Compound, Space group, Case, Functional, Remark, Result
TiSn9O20, C2/m, "Sn on Ti's site, in the growth that favours it most", r²SCAN with HSE06 band edges, "Its formation energy is below zero at every Fermi level, so either the crystal takes up this defect in bulk, or a competing phase that would limit it isn't listed", formation energy with Fermi level in mid gap -0.29 eV
Sc2O3 glass, -, "oxygen vacancy (V_{O}), averaged over sites", HSE06, this method missed its lab check; a learned potential made the glass; only 2 of 6 sites gave a value, vertical level above valence band (charge -1 to -2) 5.96 eV; vertical level below conduction band (charge -1 to -2) -0.34 eV
Cs2IF, P4/nmm, -, r²SCAN+rVV10, -, mean Bader basin volume (Cs) 38.7 Å³; mean Bader basin volume (I) 61.9 Å³; mean Bader basin volume (F) 17.6 Å³
Ag2Au5Zn5, C2/m, -, r²SCAN, -, permittivity at 633 nm (ε1) -17; permittivity at 633 nm (ε2) 11
Sr4LaY3Te8, R-3m, -, r²SCAN+rVV10, -, states at the Fermi level 0.43 per eV per atom
Sr3EuIrO6, R-3c, -, r²SCAN, -, mean Bader basin volume (Sr) 16.3 Å³; mean Bader basin volume (Eu) 16.2 Å³; mean Bader basin volume (Ir) 12.6 Å³; mean Bader basin volume (O) 13.7 Å³
orthorhombic NiGe, Pnma, -, r²SCAN, -, lowest optical phonon at the zone centre (negative if imaginary) 104.4 cm⁻¹
ordered Ga0.25Al0.75P, P-43m, "carbon incorporated on the phosphorus sublattice (C_{P}), in the growth environment that most promotes this defect", r²SCAN with HSE06 band edges, -, formation energy with Fermi level at valence band top (charge 0) 2.26 eV; formation energy with Fermi level at valence band top (charge -1) 2.38 eV
PuMoF6, C2/m, -, r²SCAN+U, -, magnetisation 0.84 T
V5RuGe2, P-4m2, -, PBEsol, -, lowest optical phonon at the zone centre (negative if imaginary) 149.2 cm⁻¹; resistivity from phonons at 300 K (in the basal plane) 63.54 μΩ cm; resistivity from phonons at 300 K (along c) 51.62 μΩ cm; electron-phonon coupling constant λ 0.439; electrons' mean free path at 300 K 3.102 nm
Ta2Nb4C3P3, C2/c, -, r²SCAN, -, states at the Fermi level per eV per atom of its element (Ta 5d) 0.40; states at the Fermi level per eV per atom of its element (Nb 4d) 0.54; states at the Fermi level per eV per atom of its element (C 2p) 0.084; states at the Fermi level per eV per atom of its element (P 3p) 0.13
Cu2As (001), P4/nmm, slab: large, the study of adsorption in BEEF-vdW (on RPBE's structures), -, spread of the adsorption energy of H over BEEF-vdW's ensemble 0.56 eV; spread of the adsorption energy of O over BEEF-vdW's ensemble 0.43 eV; spread of the adsorption energy of H less that of O over BEEF-vdW's ensemble 0.20 eV
Hf3Co4Si4, Immm, -, r²SCAN, -, bulk modulus 188 GPa
Cu3Nb2S8, P-3m1, -, r²SCAN+rVV10, -, formation energy -0.59 eV per atom
Mg5CdS6, C2/m, "sulfur vacancy (V_{S}), 8j site at (0.24, 0.17, 0.25)", HSE06, further charges may be stable, transition level above valence band (+2/0) 1.79 eV; transition level below conduction band (+2/0) 1.28 eV
AgSnBi2Te4, P2/m, P = 4 GPa, r²SCAN, -, density of states within about 0.2 eV of the Fermi level 0.571 states/eV per atom